formula	space group	theory	remark	result
Ga25InN4	R-3m, rhombohedral	DFT (r2SCAN)	-	cell volume V (hexagonal axes) 1747 Å³; number of formula units Z 3; volume per atom 19.41 Å³
Nb3MoCoNiCu2	Pmm2	DFT (r2SCAN)	-	cell volume V (8 atoms) 115.6 Å³
CdMg4S2Se3	I-4m2, tetragonal	PBEsol+D3(BJ)	-	cell volume V 497.8 Å³; number of formula units Z 2; volume per atom 24.89 Å³
C2SiZr	R3m, rhombohedral	PET-OMat-S (machine-learned potential)	-	cell volume V (hexagonal axes) 162.7 Å³; number of atoms in the cell 12
silicon-III	-	DFT-PBE	-	cell volume V 295.0 Å³; number of atoms in the cell 16; volume per atom 18.44 Å³
CaLaPdZn2	Imm2, orthorhombic	DFT (r2SCAN)	-	cell volume V 224.6 Å³; number of atoms in the cell 10
antiperovskite AgMn3N	-	DFT-PBEsol	not the ground state	cell volume V (5 atoms) 57.22 Å³
MoTi3	Immm, orthorhombic	rMS-RPBEl	-	cell volume V (8 atoms) 133.9 Å³
2H-aluminum phosphide	-	r²SCAN+D3(BJ)-ATM	-	cell volume V 81.44 Å³; number of atoms in the cell 4; volume per atom 20.36 Å³
Cu5Ga3Y2	Ibam, orthorhombic	DFT (r2SCAN)	-	cell volume V 662.0 Å³; number of formula units Z 4
Mg3MnO4	R-3m, rhombohedral	r²SCAN+U	-	cell volume V (hexagonal axes, Z = 3) 233.3 Å³; volume per atom 9.720 Å³
CsGeF5	P63/m	DFT-PBE	-	cell volume V (14 atoms) 302.5 Å³
Ca4GeSTe4	I4, tetragonal	PET-OMAD-S (machine-learned potential)	-	cell volume V (Z = 2) 580.4 Å³
AlCu4Mg3	I4/mmm, tetragonal	DFT (r2SCAN)	-	cell volume V 231.9 Å³; number of atoms in the cell 16
OScSr	Cmcm, orthorhombic	DFT-PBEsol	-	cell volume V 1501 Å³; number of formula units Z 20
GaN3Sc2	P3m1, trigonal	SevenNet-l3i5 (machine-learned potential)	-	cell volume V 164.2 Å³; number of formula units Z 2; volume per atom 13.68 Å³